Computed values

compound, space group, method, unit cell volume [Å³], number of formula units Z
Ti3Al, P63/mmc, DFT-PBEsol, 129.1, 2